Formula & Symmetry & System & Theory & Remark & Result \\
\hline
Br8 Cu2 K1 V1 & P-1, no. 2 & - & r2SCAN+rVV10 & - & calculated Eg 0.18 eV \\
Sc6FeRh5 & Immm & - & r2SCAN meta-GGA & - & 11 component of the elastic stiffness tensor in Voigt notation 224 GPa; 12 component of the elastic stiffness tensor in Voigt notation 87.7 GPa; 13 component of the elastic stiffness tensor in Voigt notation 110 GPa; 22 component of the elastic stiffness tensor in Voigt notation 249 GPa; 23 component of the elastic stiffness tensor in Voigt notation 88.0 GPa; 33 component of the elastic stiffness tensor in Voigt notation 223 GPa \\
Ag1 Cd1 Cu1 Se4 Sn1 & I-4, no. 82 & H_i defect, optimal growth conditions for forming the defect & r2SCAN+rVV10 with HSE06 band edges & - & formation energy with the Fermi level at midgap 1.27 eV \\
As2 Ga5 Sb3 & I-4m2, no. 119 & - & r2SCAN+rVV10 & - & cell volume per atom 26.0 Å³/atom \\
amorphous Hf0.62La0.22Si0.16O1.4N0.33 & - & - & r2SCAN+rVV10 & a learned potential made the glass & volumetric mass density 7.846 g/cc; modulus of elasticity 120.651 GPa; average cation coordination 5.918; average distance between bonded atoms 2.175 Å; E_form -3.212 eV per atom \\
KTP-type KSnO(AsO4) & - & Sn-119 Mossbauer data & r2SCAN meta-GGA & - & mean IS (vs. CaSnO3 or SnO2) 0.05 mm/s \\
K4Nb2O7 & C2/m & - & r2SCAN meta-GGA & - & ΔHf -2.49 eV per atom \\
Cu2 S4 Ti1 Zn1 & I-42m, no. 121 & mobile electrons & r2SCAN + SOC & The undoped crystal's own electrons and holes change the coefficient by 10 μV/K or more up to 10¹⁸ per cm³ at 600 K and up to 10¹⁹ at 900 K, and the second set's often at heavier doping and lower temperature too. Those values hang on the gap, and on giving electrons and holes the same relaxation time. r2SCAN usually makes a gap too narrow. HSE06 gives these bands a gap of 1.64 eV & S at carrier concentration 1e+18 cm⁻³ and T = 900 K -192 μV K⁻¹; S at carrier concentration 1e+19 cm⁻³ and T = 900 K -391 μV K⁻¹; S at carrier concentration 1e+20 cm⁻³ and T = 900 K -311 μV K⁻¹; S at carrier concentration 1e+21 cm⁻³ and T = 900 K -141 μV K⁻¹ \\
Ag1 Al1 Cl4 & I-4, no. 82 & - & RPA@r2SCAN & - & ΔHf -1.42 eV per atom \\
Fe3 Mo1 Pt4 & Pmma, no. 51 & - & r2SCAN meta-GGA & - & N_4d(EF) of Mo in states/(eV·Mo atom) 0.83; N_3d(EF) of Fe in states/(eV·Fe atom) 0.53; N_5d(EF) of Pt in states/(eV·Pt atom) 0.21 \\
Ti2GaC & R-3m & - & r2SCAN meta-GGA & - & volume-normalized absorption cross section of a small nanosphere in water (400–700 nm) 12 μm²/μm³; volume-normalized absorption cross section of a small nanosphere in water (700–1350 nm) 4.9 μm²/μm³ \\
N3 Ru1 Sr1 & P2/m, no. 10 & 300 K & r2SCAN meta-GGA & - & frequency at 50% cumulative lattice thermal conductivity for 100 nm grains 66 cm-1; frequency at 90% cumulative lattice thermal conductivity for 100 nm grains 219 cm-1 \\
La2 O2 Se1 & P-3m1, no. 164 & 300 K & r2SCAN meta-GGA & - & frequency ω at which the normalized cumulative κL reaches 50% 70 cm-1; frequency ω at which the normalized cumulative κL reaches 90% 118 cm-1 \\
As2 Ba1 Ge1 & I-42d, no. 122 & - & HSE06 hybrid DFT & - & calculated Eg 0.55 eV \\
β-PbO & Pbcm, no. 57 & uniaxial strain ∥ [001]: +0.8% & GLLB-SC & doubtful & reciprocal of the direction-averaged inverse hole effective mass 4.977 mₑ \\
Pb2HIO6 & P1 & - & r2SCAN meta-GGA & - & conduction-band effective mass at 11° from the c axis 0.96 mₑ; effective electron mass at 14° to the b* axis 1.1 mₑ; conduction-band effective mass 9° off the bc-plane normal 1.3 mₑ \\
Cl3 S8 Sb1 & P-1, no. 2 & - & r2SCAN+rVV10 & - & 11 component of the elastic stiffness tensor in Voigt notation 20.1 GPa; 12 component of the elastic stiffness tensor in Voigt notation 6.3 GPa; 13 component of the elastic stiffness tensor in Voigt notation 8.6 GPa; 22 component of the elastic stiffness tensor in Voigt notation 18.1 GPa; 23 component of the elastic stiffness tensor in Voigt notation 5.5 GPa; 33 component of the elastic stiffness tensor in Voigt notation 19.2 GPa \\
Ca1 Mn2 Sb2 & P-3m1, no. 164 & constrained to the CaMn2Bi2 lattice & PBEsol+DMFT & - & largest local d moment surviving at long times in the paramagnet 3.966 μB; largest instantaneous d-shell magnetic moment 4.048 μB \\
B2 Ba1 O6 Sc1 & R-3, no. 148 & - & r2SCAN meta-GGA & - & dNN(B–O) 1.36 Å; dNN(Sc–O) 2.08 Å; dNN(Ba–O) 2.85 Å \\
Rb2K2SI2 & I4/mmm & - & r2SCAN+rVV10 & - & energy spacing of the two uppermost valence bands 0.00 eV \\
SrCu2GeSe4 & Ama2 & at 300 K & r2SCAN meta-GGA & - & phonon thermal conductivity in the a direction inside one 100 nm grain 1.1 W/(m·K); b-axis lattice thermal conductivity of a single 100 nm grain 0.77 W/(m·K); κL along c in a single 100 nm grain 0.99 W/(m·K) \\
C2HN3 & Cmc21 & at 300 K & r2SCAN meta-GGA & - & median heat-carrier speed 8.4 km/s \\
C12H24MnN6O8 & P-1 & - & r2SCAN + SOC & - & spin magnetization μ₀M 0.13 T \\
Y2Se3 & C2/m & -3% biaxial strain in the (001) plane & HSE06 hybrid DFT & - & lowest Γ-point phonon frequency excluding acoustic modes (imaginary reported as negative) 78.07 cm-1 \\
Br6 In1 K1 Sr1 & P-31c, no. 163 & - & r2SCAN+rVV10 & - & mean atoms-in-molecules (AIM) basin volume for K 22.2 Å^3; mean atoms-in-molecules (AIM) basin volume for Sr 19.8 Å^3; mean atoms-in-molecules (AIM) basin volume for In 15.2 Å^3; mean atoms-in-molecules (AIM) basin volume for Br 42.7 Å^3 \\
amorphous C53H47 at 1.715 g/cm³ & - & - & r2SCAN+rVV10 & a learned potential made the glass; this method failed its lab check; its conductivities tend to be low & Allen–Feldman thermal conductivity κAF at 300 K 0.835 W/(m·K); thermal diffusivity κ/(ρc) at 300 K 0.461 mm²/s \\
Al1 Ge5 & Imm2, no. 44 & - & r2SCAN meta-GGA & - & cell volume per atom 23.2 Å³/atom \\
In1 Sb1 Se1 & Pm, no. 6 & - & r2SCAN and r2SCAN+rVV10 & signs depend on the cell's orientation & electrooptic constant r33 -3.28 pm/V; electrooptic constant r11 2.50 pm/V; electrooptic constant r62 -1.42 pm/V; electrooptic constant r53 -0.99 pm/V; electrooptic constant r21 -0.97 pm/V; electrooptic constant r13 -0.96 pm/V \\
Pb6 Se5 Te1 & P-3m1, no. 164 & Bi_Pb defect (site 1 of 3), substituted fraction x = 1/18 & DFT-LDA & doubtful: it includes the strain energy of another functional's geometry & substitution energy E_sub 0.76 eV \\
alpha-CF4 & C2/c & - & HSE06+BSE & - & binding energy E_bind of the lowest momentum-direct exciton 3.405 eV; EX (lowest bright state) 9.574 eV; index of refraction at 589 nm (excitons included) 1.337 \\
Ag1 P3 Ru2 & Pnma, no. 62 & - & r2SCAN+rVV10 & - & ΔHf -0.28 eV per atom \\
amorphous Si62B27Ba11 oxynitride with 19% N & - & - & r2SCAN+rVV10 & a learned potential made the glass & average Z*(B) 2.10 e; average Z*(Ba) 2.60 e; average Z*(N) -1.99 e; average Z*(O) -1.71 e; average Z*(Si) 3.20 e \\